Computed values

La4GeBi2Se (P2/m) by r²SCAN+rVV10 → interband ε2 (3 eV) 11, interband ε2 (5 eV) 9.5
TaRhPtCu (I-4m2, No. 119) by r²SCAN → interband ε2 (3 eV) 21, interband ε2 (5 eV) 12